| compound | symmetry | theory | remark | result |
|---|---|---|---|---|
| Ti5CoAl10 | P4mm, No. 99 | r2SCAN | - | unit cell volume (Z = 1) 243.3 Å³ |
| C4H6O3 | P2_1/c, No. 14 | r2SCAN+rVV10 | - | unit cell volume 415.5 Å³; number of formula units Z 4 |
| TiCu3Al8 | C222, No. 21 | PBEsol | - | unit cell volume 373.7 Å³; number of formula units Z 2 |
| WC-type ZrSe | P-6m2, No. 187 | r2SCAN | - | unit cell volume (2 atoms) 40.24 Å³ |
| La4HfTi3O14 | R-3m, No. 166 | MACE-MPA-0 (machine-learned potential) | - | unit cell volume (hexagonal axes) 884.3 Å³; number of formula units Z 3 |
| ordered AlP0.8Sb0.2 | C2/m, No. 12 | PET-OMat-S (machine-learned potential) | - | unit cell volume (20 atoms) 356.7 Å³ |
| Cu2Fe2Co2SnGe3 | Pmm2, No. 25 | r2SCAN | doubtful | unit cell volume 136.2 Å³; number of formula units Z 1 |
| Hf4Sc2FeSb2 | Amm2, No. 38 | MACE-MPA-0 (machine-learned potential) | - | unit cell volume (Z = 2) 375.9 Å³ |
| Y5LuN6 | C2/m, No. 12 | r2SCAN | - | unit cell volume (Z = 2) 346.5 Å³ |
| ordered Ge0.5Si0.5O2 | Cmmm, No. 65 | r2SCAN | - | unit cell volume (12 atoms) 102.5 Å³ |
| PdRh3Ni4As2P2 | I4mm, No. 107 | PBEsol | - | unit cell volume (Z = 2) 299.3 Å³ |
| BeGeN2 | Pna2_1, No. 33 | r2SCAN | - | unit cell volume 147.0 Å³; number of formula units Z 4; volume per atom 9.190 Å³ |